Computed values

| crystal | space group | method | result |
|---|---|---|---|
| BaSrPBr | R3m, rhombohedral | PBEsol | volume of the conventional unit cell (hexagonal axes) 399.3 Å³; number of atoms in the cell 12; volume per atom 33.28 Å³ |
| rock-salt HfN | - | vdW-DF | volume of the conventional unit cell (Z = 4) 96.65 Å³ |
| CdZn3SeTe3 | P3m1, trigonal | r²SCAN | volume of the conventional unit cell 229.4 Å³; number of formula units Z 1 |
| MnFeAlGaF10 | Cm | PBEsol | volume of the conventional unit cell (28 atoms) 337.1 Å³ |
| Ta2Pt3 | Cmcm, orthorhombic | PBEsol | volume of the conventional unit cell 318.1 Å³; number of formula units Z 4 |
| YZrSn | I4/mmm, tetragonal | PBEsol | volume of the conventional unit cell (12 atoms) 299.9 Å³ |
| Na2MgSeS | I2_12_12_1, orthorhombic | PBEsol+D3(BJ) | volume of the conventional unit cell (20 atoms) 500.7 Å³ |
| In6P3SbAs2 | P31m, trigonal | r²SCAN+rVV10 | volume of the conventional unit cell (Z = 1) 332.9 Å³ |
| TlAuGe2Br4 | I4/mcm, tetragonal | r²SCAN+rVV10 | volume of the conventional unit cell (Z = 4) 881.0 Å³ |
| SnPbO2 | Cmc21 | rev-vdW-DF2 | volume of the conventional unit cell (Z = 4) 291.7 Å³; volume per atom 18.23 Å³ |
| V2FeAl | F-43m | r²SCAN | volume of the conventional unit cell (16 atoms) 208.8 Å³ |
| K3PaS8 | I-42m, tetragonal | r²SCAN+rVV10 | volume of the conventional unit cell (Z = 2) 651.1 Å³ |
| CoTe2 | P63/mmc | rev-vdW-DF2 | volume of the conventional unit cell 138.7 Å³; number of atoms in the cell 6; volume per atom 23.11 Å³ |
| Mg2MoN3 | C2/c, monoclinic | SOGGA | volume of the conventional unit cell (Z = 4) 279.0 Å³ |
| In5Al2NAs6 | Imm2, orthorhombic | PBEsol | volume of the conventional unit cell 684.3 Å³; number of atoms in the cell 28 |
| Mn3CdN | Pm-3m, cubic | r²SCAN | volume of the conventional unit cell 66.45 Å³; number of atoms in the cell 5 |
| YNb3O3 | Pm-3m, cubic | r²SCAN | volume of the conventional unit cell (7 atoms) 90.37 Å³; volume per atom 12.91 Å³ |
| Heusler TiAlRu2 | - | r²SCAN | volume of the conventional unit cell 222.3 Å³; number of formula units Z 4; volume per atom 13.89 Å³ |
| WTi3O8 | Cmmm | PBE | volume of the conventional unit cell 262.0 Å³; number of formula units Z 2 |
| SrV2O6 | C2/m | r²SCAN | volume of the conventional unit cell 276.7 Å³; number of formula units Z 2 |
| Na2Pb3S4 | R-3m, rhombohedral | r²SCAN+rVV10 | volume of the conventional unit cell (hexagonal axes) 674.2 Å³; number of formula units Z 3 |
| K2YBiS4 | P2/m, monoclinic | r²SCAN | volume of the conventional unit cell (Z = 1) 212.7 Å³ |
| Ta3Pt3WSe6S8 | P-3 | r²SCAN | volume of the conventional unit cell 900.1 Å³; number of atoms in the cell 42; volume per atom 21.43 Å³ |
| rock-salt MgTe | - | PBEsol+D3(BJ) | volume of the conventional unit cell (Z = 4) 200.3 Å³; volume per atom 25.03 Å³ |
| ScHf5Zr2 | Fmm2, orthorhombic | r²SCAN | volume of the conventional unit cell (Z = 4) 728.6 Å³ |
| La2TaIr3 | R-3m, rhombohedral | r²SCAN | volume of the conventional unit cell (hexagonal axes, Z = 3) 362.5 Å³; volume per atom 20.14 Å³ |
| In16SnGe7Te32 | I-4, tetragonal | HSEsol | volume of the conventional unit cell 3950 Å³; number of formula units Z 2 |
| In8P5As3 | Pm, monoclinic | PET-OMat-S (machine-learned potential) | volume of the conventional unit cell 441.7 Å³; number of atoms in the cell 16; volume per atom 27.61 Å³ |
| Cd4SiGe3N8 | P-4, tetragonal | r²SCAN | volume of the conventional unit cell 204.7 Å³; number of atoms in the cell 16 |
| Pb2Mg2STe2Se | Amm2, orthorhombic | rSCAN | volume of the conventional unit cell 472.4 Å³; number of formula units Z 2 |
| CsYZnSe3 | Cmcm, orthorhombic | PBEsol | volume of the conventional unit cell 699.4 Å³; number of formula units Z 4 |
| MoIr | P-6m2, hexagonal | PET-OMAD-S (machine-learned potential) | volume of the conventional unit cell (Z = 1) 29.16 Å³ |